Tl₂AgSn₃S₈ (thallium silver tin sulfide) in R3m
functional: r2SCAN+rVV10
Js: 0.031 T
degree of spin polarisation at the Fermi energy: -95 %

Cu(111) in contact with ZrO₂(100) (polar orthorhombic hafnia structure)
functional: r2SCAN+rVV10
remark: this method failed a lab check: a work of adhesion's change between two substrates
W_sep: 0.98 J/m^2
work of adhesion Wad (at most 2γ_metal): 0.98 J/m^2
contact angle (CA): 118 °
measured: Cu on ZrO2: work of adhesion 0.65 J/m² (liquid metal)

ZnGaAlTeSe₃ in P1
functional: r2SCAN and r2SCAN+rVV10
remark: signs depend on the cell's orientation
clamped-ion electro-optic coefficient r63: -2.88 pm/V
clamped-ion electro-optic coefficient r41: -2.83 pm/V
clamped-ion electro-optic coefficient r52: -2.82 pm/V
clamped-ion electro-optic coefficient r11: -0.58 pm/V
clamped-ion electro-optic coefficient r23: -0.60 pm/V
clamped-ion electro-optic coefficient r53: -0.41 pm/V

tetradymite (Bi2Te2S) in R-3m, electrons
functional: r2SCAN+SOC
remark: The undoped crystal's own electrons and holes change the coefficient by 10 μV/K or more up to 10¹⁸ per cm³ at 300 K, up to 10¹⁹ at 600 K and up to 10¹⁹ at 900 K, and the second set's often at heavier doping and lower temperature too. Those values hang on the gap, and on giving electrons and holes the same relaxation time. r2SCAN usually makes a gap too narrow. HSE06 gives these bands a gap of 0.18 eV
maximum PF/τ at room temperature: 2.6 ×10¹⁰ W/(m K² s)
maximum PF/τ at 600 K: 8.0 ×10¹⁰ W/(m K² s)
maximum PF/τ at 900 K: 21 ×10¹⁰ W/(m K² s)